| compound | space group | case | method | remark | surface ionisation energy by G0W0 at the most stable face [eV] | surface electron affinity by G0W0 at the most stable face [eV] |
|---|---|---|---|---|---|---|
| Ti3SnO8 | Cmmm | (100) surface | band alignment in G0W0 (on r²SCAN's bands) | edges about 0.5 eV deeper on a face of like energy | 8.06 | 4.60 |